We ran r2SCAN meta-GGA on Ag2Cl2F4Pt (space group #12) and found that its volume per atom is 16.0 Å³/atom. When SbSeTeTl (space group #160) is calculated with r2SCAN+rVV10 (remark: may be too low, without LO-TO splitting), the maximum phonon wavenumber is 174 cm-1. When Br6LiRhTl2 (space group #164) is calculated with r2SCAN meta-GGA, the non-SOC r2SCAN band gap is 1.60 eV. We ran DFT (PBEsol) on AlCaCu2 (space group #166) and found that its electronic DOS in a window of about ±0.2 eV centered on the Fermi energy is 0.449 states/eV per atom, its average band velocity magnitude at E_F is 7.278 10⁵ m/s, its isotropic shear modulus μ (Hill approximation) is 34.58 GPa, its Young's modulus E in the Hill approximation is 87.24 GPa, its elastic constant C11 is 164.4 GPa and its elastic constant C12 is 53.00 GPa. We ran r2SCAN meta-GGA on ordered Ba0.25Sr0.75O (space group #65) (at 300 K) and found that its cutoff frequency for 50% of the phonon heat transport in 100 nm grains is 75 cm-1 and its cutoff frequency for 90% of the phonon heat transport in 100 nm grains is 251 cm-1. When HoMoO6Sr2 (space group #14) is calculated with r2SCAN+U, the rms vibrational amplitude of strontium along a single axis at T = 0 K is 0.042 Å, the rms vibrational amplitude of holmium along a single axis at T = 0 K is 0.029 Å, the rms vibrational amplitude of molybdenum along a single axis at T = 0 K is 0.030 Å and the rms vibrational amplitude of oxygen along a single axis at T = 0 K is 0.060 Å. When PPt5Sn (space group #123) is calculated with r2SCAN meta-GGA, the volume-normalized absorption cross section of a small nanosphere in water (400–700 nm) is 11 μm²/μm³ and the volume-normalized absorption cross section of a small nanosphere in water (700–1350 nm) is 4.4 μm²/μm³. We ran DFT (PBEsol) on the (110) face of ordered HgS0.5Te0.5 (space group #122) (8.8 Å film) and found that its computed minimum vertical band gap is 0.695 eV. When InSe (space group #12) (at 300 K) is calculated with r2SCAN+rVV10, the median mean free path (MFP) of heat-conducting phonons is 35 nm, the v_median of heat-carrying phonons is 1.7 km/s and the median heat-carrier lifetime is 21 ps. When Al2GeO5 (space group #58) is calculated with r2SCAN meta-GGA, the nearest-neighbour bond length d(Ge–O) is 1.72 Å and the nearest-neighbour bond length d(Al–O) is 1.81 Å. We ran PET-MAD-S 1.6 (machine-learned potential) on NbSnPb (space group Cc) and found that its ΔH_f is 0.00 eV/atom. We ran r2SCAN+U on CaCoLaO4 (space group #107) and found that its bulk/shear modulus ratio is 1.77, its longitudinal wave velocity is 7.11 km/s, its transverse acoustic velocity is 4.03 km/s, its v_m is 4.48 km/s, its Debye temperature is 581 K and its minimum lattice thermal conductivity is 1.6 W/(m K). When BaCuMg4 (space group #51) is calculated with r2SCAN meta-GGA, the interband ε_2 at 3 eV is 6.1 and the interband ε_2 at 5 eV is 1.8. We ran r2SCAN+rVV10 and r2SCAN on BaLa2S4 (space group #122) and found that its strongest infrared line wavenumber is 151 cm-1, its highest infrared intensity among the vibrational modes is 1205 km/mol, its total IR intensity is 3602 km/mol and its highest polar longitudinal optical phonon frequency is 304 cm-1. When Co3Mn2Sb4 (space group #84) is calculated with r2SCAN meta-GGA, the shear modulus G is 25 GPa and the elastic modulus (E) is 66 GPa. We ran r2SCAN meta-GGA on Au3Zn4Ga (space group P4/mmm) and found that its ρλ figure of merit along the worst transport axis is 15.6 ×10⁻¹⁶ Ω m². When Fm-3m LiF (100) on I23 Bi12GeO20 (100), lattice match 2 is calculated with r2SCAN+rVV10, the separation work is 0.412 J/m^2, the closest atomic contact across the interface is 1.92 Å and the interface dipole potential step ΔV is -0.168 eV. We ran r2SCAN meta-GGA on As3Pd4Se5 (space group #146) and found that its net spin moment is 0.00 μB/atom. When Cr2Mn4N3Zn3 (space group #15) is calculated with r2SCAN meta-GGA, the net spin moment is 0.00 μB/atom. We ran DFT (PBEsol) on Ca5Mg (space group #123) and found that its intrinsic resistivity at 300 K is 16.2 μΩ·cm. When Gd2Tl (space group #194) is calculated with r2SCAN meta-GGA, the bulk modulus B_0 is 54 GPa. We ran rev-vdW-DF2 on CY3 (space group #71) and found that its barrier height for layer gliding is 13.82 meV/Å^2 and its interlayer sliding barrier (at the harder gap if there are two) is 13.82 meV/Å^2. When TiRuIrGa (space group F-43m) is calculated with r2SCAN meta-GGA, the bulk modulus B_0 is 249 GPa. We ran r2SCAN meta-GGA on the (101) face of B2GeMn5 (space group #140) (a half-occupied layer of Mn termination above Mn and B) and found that its outward relaxation of surface Mn atoms relative to the slab center is 0.26 Å.